First-principles data

At the r²SCAN level, La₂RhIrB₂N₂ [P-4m2, No. 115] shows a Tc with μ* = 0.10 of 0.00 K and a Tc with μ* = 0.16 of 0.00 K.